HSE06 with spin–orbit coupling gives electrons in the conduction band of CaCdSn (space group P$\bar{6}$2m) a Seebeck coefficient at 300 K (doping 1e+18 per cm³) of -78 μV/K, a Seebeck coefficient at 300 K (doping 1e+19 per cm³) of -78 μV/K, a Seebeck coefficient at 300 K (doping 1e+20 per cm³) of -76 μV/K and a Seebeck coefficient at 300 K (doping 1e+21 per cm³) of -31 μV/K.